Calculated properties

molybdenum triselenide in Im-3 by GAM → volume of the conventional unit cell 742.3 Å³, number of formula units Z 8
GaAl2PAs2 in P3m1 by r2SCAN → volume of the unit cell 132.0 Å³, number of atoms in the cell 6
MnPd6TiZn8 in I4/mmm by PBEsol (remark: doubtful) → cell volume V (Z = 2) 442.6 Å³
Hg3Ni in P-3m1 by r2SCAN → cell volume V 86.32 Å³, number of formula units Z 1, volume per atom 21.58 Å³
B16Mg7Th in P6/mmm by r2SCAN → volume of the conventional unit cell 246.5 Å³, number of formula units Z 1
gallium(III) antimonide in Immm by PET-OMat-S (machine-learned potential) → unit cell volume 96.41 Å³, number of atoms in the cell 4
copper iron diselenide in I-42d by r2SCAN → volume of the conventional unit cell 337.6 Å³, number of formula units Z 4
STeZn2 in I-42d by PBEsol → cell volume 370.9 Å³, number of formula units Z 4
Al3GaP2Bi2 in C2 by PBEsol+D3(BJ) → volume of the unit cell 394.8 Å³, number of atoms in the cell 16
Ag6InMg2 in P4_2/mnm by r2SCAN → volume of the conventional unit cell 324.2 Å³, number of atoms in the cell 18
CaNaP in P4/nmm by PBE → unit cell volume (Z = 2) 171.7 Å³
ordered AlP0.2As0.8 in R3m by PET-OMat-S (machine-learned potential) → unit cell volume (hexagonal axes) 689.7 Å³, number of atoms in the cell 30, volume per atom 22.99 Å³